CsNa₂NpF₆ (space group R3, rhombohedral) by r²SCAN => μ_Np 3.39 μ_B
WFe4Ir (space group F-43m) by r²SCAN => μ_W -0.73 μ_B, μ_Fe 2.51 μ_B, μ_Ir 0.33 μ_B
MnSnVF₆ (space group P-31c, trigonal) by r2SCAN+U => μ_Mn 4.27 μ_B, μ_V -2.28 μ_B
Rb₄PdPtAs₂ (space group C2/m, monoclinic) by r2SCAN+rVV10 => μ_Pd 0.10 μ_B, μ_Pt 0.22 μ_B, μ_As 0.11 μ_B